Simulation summary

monoclinic Mn2Fe2SiP [Pm, No. 6] by DFT (r2SCAN) => cell volume (Z = 3) 210.2 Å³, volume per atom 11.68 Å³